Simulation summary

MgSn3O4 (space group P4mm, #99) by rVV10 => unit cell volume (Z = 1) 146.6 Å³
Lu2CBi (space group P63/mmc, #194) by r2SCAN => unit-cell volume (8 atoms) 167.1 Å³, volume per atom 20.89 Å³
PrRhNiSnSb (space group P4/nmm) by PBEsol => unit cell volume 196.4 Å³, number of atoms in the cell 10, volume per atom 19.64 Å³
GeF2 (space group P212121) by rev-vdW-DF2 => cell volume V (Z = 4) 189.3 Å³
Si17O6N14 (space group P21, #4) by r2SCAN => unit-cell volume (74 atoms) 926.5 Å³
GaAlCdSe3Te (space group P1, #1) by BEEF-vdW => unit cell volume (Z = 1) 203.6 Å³
Ag8Ti (space group I4/mmm, #139) by PBEsol => unit cell volume (Z = 2) 300.0 Å³
cobalt digermanide (space group I4/mcm, #140) by HSE12 => volume of the conventional unit cell (Z = 4) 159.6 Å³
CdNaP (space group P63mc, #186) by PET-OMAD-S (machine-learned potential) => cell volume 150.1 Å³, number of atoms in the cell 6
MoSn2 (space group P6222) by PBE => unit cell volume 179.2 Å³, number of atoms in the cell 9
FeSbTe (space group P21/c) by r2SCAN+rVV10 => volume of the conventional unit cell (Z = 4) 241.4 Å³
TiSrBaSe4 (space group P21/m, #11) by MACE-MPA-0 (machine-learned potential) => volume of the conventional unit cell (14 atoms) 443.4 Å³